Calculated properties

Within r²SCAN, tetragonal Gd1 Ir1 Ni1 Si2 (space group I-4m2, #119) is found to have a volume of the conventional unit cell (10 atoms) of 158.7 Å³. orthorhombic Al1 Ga1 O2 (space group Imm2, #44) was studied in MACE-MPA-0 (machine-learned potential) (remark: doubtful: it relaxed to a cell whose proportions differ from the given one's by over 8%), where its volume of the conventional unit cell equals 105.9 Å³ and its number of formula units Z equals 2. monoclinic Ba1 La1 Te2 (space group C2/m, #12) was studied in HSE, where its volume of the conventional unit cell equals 302.3 Å³ and its number of atoms in the cell equals 8. Within MACE-MPA-0 (machine-learned potential), rhombohedral Hf2 Ir3 Y2 (space group R-3m, #166) is found to have a volume of the conventional unit cell (hexagonal axes) of 444.6 Å³ and a number of formula units Z of 3. orthorhombic As3 Ga1 In3 Sb1 (space group Amm2, #38) was studied in HSE, where its volume of the conventional unit cell equals 457.3 Å³, its number of formula units Z equals 2 and its volume per atom equals 28.58 Å³. Within revPBE+D3, hexagonal La2O2S (space group P-3m1) is found to have a volume of the conventional unit cell (Z = 1) of 97.05 Å³. Within HSE, orthorhombic Ba1 Pd1 S2 (space group Cmcm, #63) is found to have a volume of the conventional unit cell (16 atoms) of 414.6 Å³. Within r²SCAN, LaNiSiN (space group P4/nmm) is found to have a volume of the conventional unit cell (Z = 2) of 122.0 Å³ and a volume per atom of 15.24 Å³.